{"compound": "Al2BaO8Sn2", "space_group": "P-3, trigonal", "method": "r2SCAN", "unit cell volume [Å³]": 225.7, "number of formula units Z": 1}
{"compound": "NbHfPt2S8", "space_group": "C2/m", "method": "r2SCAN+rVV10", "unit cell volume (24 atoms) [Å³]": 478.8}
{"compound": "PtTe", "space_group": "P63/mmc, hexagonal", "method": "PBEsol", "unit cell volume (4 atoms) [Å³]": 85.61}
{"compound": "Na3As", "space_group": "P63cm", "method": "r2SCAN", "conventional cell volume [Å³]": 592.6, "number of atoms in the cell": 24}
{"compound": "Ti6Ta3Pb4C6Sb2", "space_group": "C2/m", "method": "r2SCAN", "unit cell volume (Z = 2) [Å³]": 726.6}
{"compound": "BeMg2CdTe4", "space_group": "P-42m", "method": "PBEsol", "volume of the unit cell (Z = 1) [Å³]": 242.8}
{"compound": "Cu2InSe4Tl", "space_group": "I-4, tetragonal", "method": "PET-OMAD-S (machine-learned potential)", "conventional cell volume (16 atoms) [Å³]": 393.5}
{"compound": "ordered SbOI0.5Cl0.5", "space_group": "P-1, triclinic", "method": "r2SCAN", "unit cell volume (12 atoms) [Å³]": 325.2}
{"compound": "Pb12S10SeTe", "space_group": "C2/m, monoclinic", "method": "HSE06", "unit cell volume [Å³]": 1317, "number of atoms in the cell": 48, "volume per atom [Å³]": 27.44}
{"compound": "InTi5", "space_group": "Cmmm, orthorhombic", "method": "PET-MAD-S 1.6 (machine-learned potential)", "volume of the unit cell [Å³]": 214.4, "number of atoms in the cell": 12, "volume per atom [Å³]": 17.87}
{"compound": "Al2MgN4Si", "space_group": "Cmc21, orthorhombic", "method": "r2SCAN+rVV10", "unit cell volume (Z = 4) [Å³]": 333.4}
{"compound": "Cr8Mo", "space_group": "I4/mmm, tetragonal", "method": "PBEsol", "unit cell volume [Å³]": 209.9, "number of atoms in the cell": 18, "volume per atom [Å³]": 11.66}
{"compound": "C8H22Br2Si3", "space_group": "C2/c, monoclinic", "method": "r2SCAN+rVV10", "unit cell volume [Å³]": 1498, "number of atoms in the cell": 140}
{"compound": "HfPd5", "space_group": "Cmmm, orthorhombic", "method": "PET-OMat-S (machine-learned potential)", "cell volume [Å³]": 190.8, "number of atoms in the cell": 12, "volume per atom [Å³]": 15.90}
{"compound": "Cs6STe2", "space_group": "P-31m, trigonal", "method": "r2SCAN+rVV10", "unit-cell volume (Z = 1) [Å³]": 473.5}
{"compound": "AuCaZn", "space_group": "Pnma, orthorhombic", "method": "r2SCAN", "cell volume V (12 atoms) [Å³]": 253.0}
{"compound": "IrSiTe", "space_group": "P21/c, monoclinic", "method": "PET-OMat-S (machine-learned potential)", "cell volume (Z = 4) [Å³]": 237.0}
{"compound": "CdSnTe4Zn2", "space_group": "C2/m, monoclinic", "method": "PET-MAD-S 1.6 (machine-learned potential)", "unit cell volume (Z = 2) [Å³]": 425.4}
{"compound": "BrIN2Ti2", "space_group": "Pmm2, orthorhombic", "method": "PBE+D3(BJ)", "unit cell volume [Å³]": 115.5, "number of formula units Z": 1}
{"compound": "BaCaBi2", "space_group": "Imm2", "method": "r2SCAN", "conventional cell volume [Å³]": 633.1, "number of atoms in the cell": 16}
{"compound": "O8ScTe2Tl", "space_group": "P-3m1, trigonal", "method": "MACE-MPA-0 (machine-learned potential)", "conventional cell volume (Z = 1) [Å³]": 233.3}
{"compound": "SrRuCoAs2", "space_group": "I-4m2", "method": "HSE06", "cell volume V (10 atoms) [Å³]": 187.6}
{"compound": "La3Sn4", "space_group": "Cmcm, orthorhombic", "method": "r2SCAN", "unit cell volume [Å³]": 877.5, "number of atoms in the cell": 28}
{"compound": "Al2AsP", "space_group": "R3m, rhombohedral", "method": "PBEsol", "cell volume V (hexagonal axes) [Å³]": 263.6, "number of formula units Z": 3}
{"compound": "CuF2Li", "space_group": "P63/mmc, hexagonal", "method": "PBE", "unit cell volume (8 atoms) [Å³]": 79.54, "volume per atom [Å³]": 9.942}
{"compound": "SeTe3Zn4", "space_group": "P-43m, cubic", "method": "revTPSS", "unit cell volume [Å³]": 214.1, "number of formula units Z": 1, "volume per atom [Å³]": 26.76}
{"compound": "InGa2Al3P2N4", "space_group": "Cm", "method": "PBEsol", "cell volume [Å³]": 344.5, "number of atoms in the cell": 24}
{"compound": "Cu8Ta", "space_group": "I4/mmm, tetragonal", "method": "PBEsol", "cell volume V (Z = 2) [Å³]": 220.7}
{"compound": "BaN2Si", "space_group": "Cmce, orthorhombic", "method": "PBEsol", "unit cell volume (Z = 8) [Å³]": 481.4}
{"compound": "CuSiY", "space_group": "Cmcm, orthorhombic", "method": "HSE06", "unit-cell volume [Å³]": 224.1, "number of atoms in the cell": 12}
{"compound": "CuAl5", "space_group": "P2/m", "method": "PBE", "unit cell volume (Z = 1) [Å³]": 93.81}
{"compound": "Cs2KPo4Ta", "space_group": "I-42m, tetragonal", "method": "r2SCAN+rVV10", "volume of the unit cell (Z = 2) [Å³]": 733.1}